First-principles data

Hf3Mn2Ir (P4/mmm) by DFT (LDA) → total magnetic moment per formula unit 0.00 μB
orthorhombic ZrAsTe (Immm) by DFT-r2SCAN → total spin moment 0.00 μB/formula unit
Li6Cu5CoO12 (C2/m) by DFT-r2SCAN (remark: the magnetic order is undecided) → total magnetic moment 1.04 μB/formula unit
monoclinic FeCrSiO5 (C2/c) by PBE+U → net magnetic moment 0.00 μB/formula unit
SrMn2As2 (P-3m1) by PBE+U (remark: in its own antiferromagnetic order) → total spin moment 0.00 μB/formula unit
monoclinic Li2SiP2 (Cc) by r²SCAN+rVV10 → total magnetic moment 0.00 μB per formula unit
wurtzite zinc telluride by HSEsol → magnetic moment 0.00 μB per formula unit
cubic WFe2Al (Fm-3m) by DFT-PBEsol (remark: not the ground state) → total spin moment per formula unit 0.87 μB
tetragonal Co3GeO4 (I-42m) by DFT-r2SCAN (remark: another spin order may be lower) → net moment 7.32 μB/formula unit
CoNi2Zn (Cmmm) by DFT-r2SCAN → net magnetisation per formula unit 2.79 μB
monoclinic FeO(OH)·2H2O (P21) by r²SCAN+rVV10 → total spin moment 0.00 μB per formula unit
MgIrB (P6222) by DFT-r2SCAN → magnetic moment 0.00 μB per formula unit